isotropic Eliashberg theory in PBEsol, with spin-orbit coupling gives PbNbS<sub>2</sub> in P-6m2 an isotropic Eliashberg T<sub>c</sub> with SOC of 0.4 K.